First-principles data

r2SCAN+U run on CoZn2TeO6 (C2/c, no. 15) finished: max. atomic moment = 2.59 μ_B, net magnetization = 0.00 T, energy gain of the FM state over the most stable alternative spin configuration = -3 meV per magnetic atom
r2SCAN+rVV10 run on HfCrNSe2 (P-1, no. 2) (remark: the magnetic order is undecided) finished: max. atomic moment = 2.90 μ_B, net magnetization = 0.41 T, energy gain of the FM state over the most stable alternative spin configuration = 0.0 meV per magnetic atom